r²SCAN+rVV10 run on tetragonal AgCu2AsTe4 (I-42m), (114) surface plane finished: surface energy σ = 0.46 J m-2
r2SCAN run on orthorhombic Pd5AlSb (Pnma), (102) surface plane finished: surface energy σ = 1.38 J m-2
r2SCAN run on orthorhombic Ag2AsOF5 (Imm2), (110) surface plane, F-terminated, with Ag beneath finished: surface energy σ = 0.05 J m-2
r²SCAN+rVV10 run on half-Heusler HfIrBi (F-43m), (110) surface plane finished: surface energy σ = 1.76 J m-2
r2SCAN run on Ho3CrO6 (R-3), (21-31) surface (remark: may be polar) finished: surface energy σ = 1.48 J m-2
r2SCAN run on ScGa2 (Imma), (001) surface finished: surface energy σ = 1.19 J m-2
r2SCAN run on Heusler Cu2TiIn (Fm-3m), (110) surface finished: surface energy σ = 1.54 J m-2
HISS run on tetragonal Hf2PdAu3 (P4mm), (110) surface plane, 9.9 Å film (remark: doubtful: it includes the strain energy of another functional's geometry) finished: surface energy σ = 1.59 J m-2